| compound | symmetry | system | functional | remark | result |
|---|---|---|---|---|---|
| Nb | Im-3m | at 1.5 GPa | DFT (PBEsol) | - | density of states within about 0.2 eV of the Fermi level 1.479 states/eV per atom; mean Fermi velocity 5.747 10⁵ m/s |
| TiTaC | P3m1, #156 | - | revPBE | - | density of states within about 0.2 eV of the Fermi level 1.001 states/eV per atom; mean Fermi velocity 2.589 10⁵ m/s |
| MnP | - | (100) film, about 10 Å thick | r2SCAN meta-GGA | - | density of states within about 0.2 eV of the Fermi level 0.486 states/eV per atom; spin polarisation near the Fermi level -13.01 %; largest spin moment on one atom 2.660 μB |
| MnFe | P4/mmm, #123 | uniaxial [001] strain of +0.8% | r2SCAN meta-GGA | doubtful | density of states within about 0.2 eV of the Fermi level 1.404 states/eV per atom; mean Fermi velocity 3.330 10⁵ m/s; energy relative to the unstrained cell 0.498 meV/atom; uniaxial stress, positive in tension 2.228 GPa |
| rock-salt LaSe | Fm-3m | - | DFT (PBEsol) | - | density of states within about 0.2 eV of the Fermi level 0.599 states/eV per atom; mean Fermi velocity 6.827 10⁵ m/s; Drude plasma energy (mean over directions) 5.502 eV; resistivity times mean free path, ρλ (mean over directions) 11.73 10⁻¹⁶ Ω m² |
| W3Nb2 | I4/mmm, #139 | - | DFT (PBEsol) | - | density of states within about 0.2 eV of the Fermi level 0.508 states/eV per atom; shear modulus (Hill average) 106.5 GPa; Young's modulus (Hill average) 281.4 GPa; elastic constant C11 441.4 GPa; elastic constant C12 178.1 GPa; elastic constant C13 172.2 GPa |
| MgCNi3 | Pm-3m | -3.6% biaxial strain in the (001) plane | revPBE | - | density of states within about 0.2 eV of the Fermi level 0.856 states/eV per atom; energy relative to the unstrained cell 32.66 meV/atom; mean in-plane stress, positive in tension -14.35 GPa |
| Zr3NbN4 | Cmmm, #65 | shear strain of +3.38% between the [001] and [010] directions | WC | - | density of states within about 0.2 eV of the Fermi level 0.377 states/eV per atom |
| RbBi2 | Fd-3m, #227 | - | DFT (PBEsol) | doubtful | density of states within about 0.2 eV of the Fermi level 0.308 states/eV per atom |
| α-Ti | P63/mmc, #194 | at a pressure of 15 GPa | DFT (PBE) | - | density of states within about 0.2 eV of the Fermi level 0.979 states/eV per atom; mean Fermi velocity 2.740 10⁵ m/s |
| Ir3Rh | I4/mmm, #139 | (100)-oriented surface, 3.8 Å slab | DFT (PBE) | - | density of states within about 0.2 eV of the Fermi level 2.037 states/eV per atom |
| Hf2S | P63/mmc, #194 | (10-10)-oriented surface, 11.6 Å slab | DFT (PBE) | - | density of states within about 0.2 eV of the Fermi level 0.696 states/eV per atom |
| PtHg2 | P4/mmm, #123 | - | DFT (PBEsol) | - | density of states within about 0.2 eV of the Fermi level 0.298 states/eV per atom; mean Fermi velocity 10.33 10⁵ m/s; shear modulus (Hill average) 31.53 GPa; Young's modulus (Hill average) 86.08 GPa; elastic constant C11 166.9 GPa; elastic constant C12 39.82 GPa |
| CaNi2Si2 | I4/mmm | - | DFT (PBEsol) | - | density of states within about 0.2 eV of the Fermi level 0.580 states/eV per atom; Drude plasma energy (mean over directions) 5.425 eV; Drude plasma energy (in the basal plane) 5.436 eV; Drude plasma energy (along c) 5.402 eV; resistivity times mean free path, ρλ (mean over directions) 9.419 10⁻¹⁶ Ω m²; resistivity times mean free path, ρλ (in the basal plane) 8.735 10⁻¹⁶ Ω m² |
| ZrTaGe2 | P4/mmm, #123 | - | DFT (PBE) | - | density of states within about 0.2 eV of the Fermi level 0.529 states/eV per atom; mean Fermi velocity 4.564 10⁵ m/s |
| IrCuGa2 | P4/mmm, #123 | keeping the IrCuAl2 lattice | r²SCAN+SOC | - | density of states within about 0.2 eV of the Fermi level 0.319 states/eV per atom; mean Fermi velocity 5.408 10⁵ m/s |